Calculated properties

Task: estimate the DFT (r2SCAN) result for Er3Pt2Ga9 (space group Immm).
Answer: elastic constant (C11) 180 GPa, elastic constant (C12) 62.6 GPa, elastic constant (C13) 66.6 GPa, elastic constant (C22) 149 GPa, elastic constant (C23) 64.7 GPa and elastic constant (C33) 209 GPa

Q: What does r2SCAN+rVV10 give for BiSn4Se5 (space group I4, #79) (remark: elastically unstable)?
A: The elastic constant (C11) is 104 GPa, the elastic constant (C12) is 33.1 GPa, the elastic constant (C13) is 14.5 GPa, the elastic constant (C33) is 70.3 GPa, the elastic constant (C44) is -1.6 GPa and the elastic constant (C66) is 22.5 GPa.

Task: estimate the DFT (r2SCAN) result for Sc2Si (space group Pnma).
Answer: elastic constant (C11) 134 GPa, elastic constant (C12) 55.8 GPa, elastic constant (C13) 50.5 GPa, elastic constant (C22) 131 GPa, elastic constant (C23) 58.3 GPa and elastic constant (C33) 170 GPa

Task: estimate the r2SCAN+rVV10 result for NbNi2Te3 (space group P21/m, #11).
Answer: elastic constant (C11) 40.7 GPa, elastic constant (C12) 26.5 GPa, elastic constant (C13) 24.7 GPa, elastic constant (C22) 93.3 GPa, elastic constant (C23) 31.5 GPa and elastic constant (C33) 93.7 GPa

Task: estimate the r2SCAN+U result for CrRhSnO6 (space group P42nm, #102).
Answer: elastic constant (C11) 272 GPa, elastic constant (C12) 203 GPa, elastic constant (C13) 159 GPa, elastic constant (C33) 458 GPa, elastic constant (C44) 112 GPa and elastic constant (C66) 211 GPa

Task: estimate the DFT (r2SCAN) result for SrBi7Ti6O24 (space group P1, #1).
Answer: elastic constant (C44) 51.0 GPa, elastic constant (C55) 60.3 GPa, elastic constant (C66) 63.8 GPa, elastic constant (C14) -3.0 GPa, elastic constant (C15) -0.4 GPa and elastic constant (C16) -6.0 GPa

Task: estimate the r2SCAN+rVV10 result for C6H10N4O4 (space group P-1, #2).
Answer: elastic constant (C11) 17.9 GPa, elastic constant (C12) 12.1 GPa, elastic constant (C13) 11.4 GPa, elastic constant (C22) 53.5 GPa, elastic constant (C23) 9.9 GPa and elastic constant (C33) 42.2 GPa

Task: estimate the DFT (r2SCAN) result for Co3NiAs4 (space group Pm, #6).
Answer: elastic constant (C44) 56.4 GPa, elastic constant (C55) 101 GPa, elastic constant (C66) 98.0 GPa, elastic constant (C15) 2.5 GPa, elastic constant (C25) 1.8 GPa and elastic constant (C35) 1.4 GPa